BEEF-vdW predicts that AuCuPdSn₂ [P3m1] has a formation energy of -0.17 eV/atom. r²SCAN predicts that LaPtP [P63/mmc] has a formation energy of -1.55 eV/atom. vdW-DF3-opt2 gives ordered KBr₀.₅I₀.₅ [P4/mmm] a formation energy of -1.87 eV/atom. r²SCAN predicts that AlNb₃Ti₄ [P4/mmm] has a formation energy of -0.09 eV/atom.